formula, space group, functional, result
Ni4PdPt3, "P4mm, No. 99", DFT (r2SCAN), plasma frequency ω_p 6.03 eV; rms Fermi velocity ⟨v_F²⟩^(1/2) 4.50 ×10⁵ m/s; λ × ρ_0 7.73 ×10⁻¹⁶ Ω m²; smallest intraband plasma frequency 4.85 eV; largest principal plasma frequency 6.55 eV; resistivity × MFP along the best axis 6.44 ×10⁻¹⁶ Ω m²
Sr2Pd6CuSi, C2/m, DFT (r2SCAN), plasma frequency ω_p 3.69 eV; rms Fermi velocity ⟨v_F²⟩^(1/2) 5.72 ×10⁵ m/s; λ × ρ_0 21.3 ×10⁻¹⁶ Ω m²; smallest intraband plasma frequency 3.40 eV; largest principal plasma frequency 3.94 eV; resistivity × MFP along the best axis 18.6 ×10⁻¹⁶ Ω m²
Mg3Au13, "P4mm, No. 99", DFT (r2SCAN), plasma frequency ω_p 5.96 eV; rms Fermi velocity ⟨v_F²⟩^(1/2) 9.85 ×10⁵ m/s; λ × ρ_0 14.2 ×10⁻¹⁶ Ω m²; smallest intraband plasma frequency 5.21 eV; largest principal plasma frequency 6.31 eV; resistivity × MFP along the best axis 13.0 ×10⁻¹⁶ Ω m²
La2MgRh3Ge4, "P-4m2, No. 115", DFT (r2SCAN), plasma frequency ω_p 3.80 eV; rms Fermi velocity ⟨v_F²⟩^(1/2) 4.26 ×10⁵ m/s; λ × ρ_0 15.6 ×10⁻¹⁶ Ω m²; smallest intraband plasma frequency 2.09 eV; largest principal plasma frequency 4.41 eV; resistivity × MFP along the best axis 12.0 ×10⁻¹⁶ Ω m²
CaLa5In4, "P4/mmm, No. 123", DFT (r2SCAN), plasma frequency ω_p 2.14 eV; rms Fermi velocity ⟨v_F²⟩^(1/2) 2.65 ×10⁵ m/s; λ × ρ_0 33.1 ×10⁻¹⁶ Ω m²; smallest intraband plasma frequency 0.96 eV; largest principal plasma frequency 2.53 eV; resistivity × MFP along the best axis 24.0 ×10⁻¹⁶ Ω m²
La8P3S5, "R-3m, No. 166", r2SCAN+rVV10, plasma frequency ω_p 4.28 eV; rms Fermi velocity ⟨v_F²⟩^(1/2) 6.74 ×10⁵ m/s; λ × ρ_0 18.9 ×10⁻¹⁶ Ω m²; smallest intraband plasma frequency 4.21 eV; largest principal plasma frequency 4.32 eV; resistivity × MFP along the best axis 18.6 ×10⁻¹⁶ Ω m²
Eu2GaO3F, P4/nmm, DFT (r2SCAN), plasma frequency ω_p 0.90 eV; rms Fermi velocity ⟨v_F²⟩^(1/2) 1.42 ×10⁵ m/s; λ × ρ_0 188 ×10⁻¹⁶ Ω m²; smallest intraband plasma frequency 0.39 eV; largest principal plasma frequency 1.06 eV; resistivity × MFP along the best axis 139 ×10⁻¹⁶ Ω m²
ZrPd3, P63/mmc, DFT (r2SCAN), plasma frequency ω_p 3.56 eV; rms Fermi velocity ⟨v_F²⟩^(1/2) 4.56 ×10⁵ m/s; λ × ρ_0 20.3 ×10⁻¹⁶ Ω m²; smallest intraband plasma frequency 3.17 eV; largest principal plasma frequency 4.25 eV; resistivity × MFP along the best axis 12.0 ×10⁻¹⁶ Ω m²
La5AuSn3, "P63/mcm, No. 193", DFT (r2SCAN), plasma frequency ω_p 1.90 eV; rms Fermi velocity ⟨v_F²⟩^(1/2) 2.69 ×10⁵ m/s; λ × ρ_0 39.4 ×10⁻¹⁶ Ω m²; smallest intraband plasma frequency 1.36 eV; largest principal plasma frequency 2.67 eV; resistivity × MFP along the best axis 20.2 ×10⁻¹⁶ Ω m²
Sc2PtSn, "P4/mmm, No. 123", DFT (r2SCAN), plasma frequency ω_p 4.58 eV; rms Fermi velocity ⟨v_F²⟩^(1/2) 6.11 ×10⁵ m/s; λ × ρ_0 14.8 ×10⁻¹⁶ Ω m²; smallest intraband plasma frequency 4.53 eV; largest principal plasma frequency 4.61 eV; resistivity × MFP along the best axis 14.5 ×10⁻¹⁶ Ω m²
Ni7Ge, "Fm-3m, No. 225", DFT (r2SCAN), plasma frequency ω_p 3.91 eV; rms Fermi velocity ⟨v_F²⟩^(1/2) 2.67 ×10⁵ m/s; λ × ρ_0 10.6 ×10⁻¹⁶ Ω m²; transport spin polarization 23 %
WPt5, "Cmmm, No. 65", DFT (r2SCAN), plasma frequency ω_p 3.98 eV; rms Fermi velocity ⟨v_F²⟩^(1/2) 3.39 ×10⁵ m/s; λ × ρ_0 11.8 ×10⁻¹⁶ Ω m²; smallest intraband plasma frequency 3.38 eV; largest principal plasma frequency 4.39 eV; resistivity × MFP along the best axis 9.63 ×10⁻¹⁶ Ω m²